{"formula": "Fe₃Al (triiron aluminide)", "sg": "I4/mmm, no. 139", "case": "spin-unpolarized", "xc": "LDA (VWN)", "remark": "doubtful: it includes the strain energy of another functional's geometry", "total energy with respect to the ferromagnetically initialised solution [meV per Fe atom]": 144.8}